First-principles data

formula, system, method, core-level-to-VBM binding energy difference [eV]
corundum-type Mg4Ta2O9, Ta 4f7/2 level, DFT-HSE06, 22.52